Calculated properties

formula, symmetry, theory, anisotropic Migdal–Eliashberg critical temperature Tc calculated with r²SCAN [K]
tetragonal LiIn4Se5, "I4/m, tetragonal", anisotropic Eliashberg theory in r2SCAN, 5.0
Sc8Ni2Rh, C2/m, anisotropic Eliashberg theory in r2SCAN, 0.3